Calculated properties

With DFT-r2SCAN, we obtain for LiScAuIn (F4̄3m, cubic) a D_calc of 8.389 g/cm³, a mean nearest-neighbour (NN) spacing of 2.859 Å, a cell parameter a of 6.604 Å and an avg. NN distance at the In site (8 neighbors) of 2.859 Å.

Calculations on CrB-type VB with DFT-r2SCAN yield a shear modulus of 247 GPa and an E of 577 GPa.

Calculations on Hf4BN3 (Pm-3m) with DFT-r2SCAN yield a D_calc of 13.15 g/cm³, a ΔE vs. competing phases of 0 meV per atom, a cohesive energy per atom of 7.42 eV per atom and an electronic DOS g(EF) of 0.26 per eV per atom.

Calculations on La₂PdPt₃In₂ (P3m1, trigonal) with DFT-r2SCAN yield an ωp of 4.39 eV, a √⟨v_F²⟩ of 5.89 ×10⁵ m/s, a ρλ of 16.4 ×10⁻¹⁶ Ω m², a min. plasma freq. of 3.17 eV, a ħω_p (max) of 4.89 eV and a ρ0λ along the best axis of 13.5 ×10⁻¹⁶ Ω m².

With HSE06 with spin–orbit coupling, we obtain for free holes in ZrPtSi (Pnma, orthorhombic) a Seebeck coefficient S at T = 900 K and doping concentration 1e+18 cm⁻³ of -20 uV/K, a Seebeck coefficient S at T = 900 K and doping concentration 1e+19 cm⁻³ of -19 uV/K, a Seebeck coefficient S at T = 900 K and doping concentration 1e+20 cm⁻³ of -8 uV/K and a Seebeck coefficient S at T = 900 K and doping concentration 1e+21 cm⁻³ of 60 uV/K.

Calculations on ScYO₃ (R3̄, rhombohedral) with SCAN (remark: doubtful: it includes the strain energy of another functional's geometry) yield a formation energy of -3.85 eV per atom.

With DFT-r2SCAN, we obtain for BaSrTi₂O₆ (I4mm, tetragonal) a B0 of 134 GPa.

With DFT-r2SCAN, we obtain for Sc₆Cu₅Al (Cmmm, orthorhombic) an interband part of Im ε(ω) at a photon energy of 0.5 eV of 74, an interband part of Im ε(ω) at a photon energy of 0.75 eV of 33, an interband part of Im ε(ω) at a photon energy of 1 eV of 16, an interband part of Im ε(ω) at a photon energy of 1.25 eV of 13, an interband part of Im ε(ω) at a photon energy of 1.5 eV of 11 and an interband part of Im ε(ω) at a photon energy of 2 eV of 10.

With r2SCAN+rVV10, we obtain for Bi2OS2 (C2/m) a mean vibrational wavenumber of the Bi sublattice of 89 1/cm, a mean vibrational wavenumber of the O sublattice of 396 1/cm and a mean vibrational wavenumber of the S sublattice of 209 1/cm.

With DFT-r2SCAN, we obtain for La₂(SO₄)₃ (R3̄c, rhombohedral) a vibrational Helmholtz free energy at 50 K of 87 meV per atom, a vibrational Helmholtz free energy at 100 K of 84 meV per atom, a vibrational Helmholtz free energy at 200 K of 70 meV per atom, a vibrational Helmholtz free energy at 298 K of 50 meV per atom, a vibrational Helmholtz free energy at 600 K of -45 meV per atom and a vibrational Helmholtz free energy at 1000 K of -221 meV per atom.

With r2SCAN with HSE06 band edges, we obtain for interstitial As in CuPt-ordered GaAlAs2 (R3m) (in the growth that favours it most) (remark: further charges may be stable) a defect formation energy E^f for a mid-gap Fermi level of 3.66 eV.

With DFT-r2SCAN, we obtain for CuAlSeS (I2₁2₁2₁, orthorhombic) a second-order elastic constant C11 of 106 GPa, a second-order elastic constant C12 of 63.7 GPa, a second-order elastic constant C13 of 66.1 GPa, a second-order elastic constant C22 of 108 GPa, a second-order elastic constant C23 of 65.8 GPa and a second-order elastic constant C33 of 111 GPa.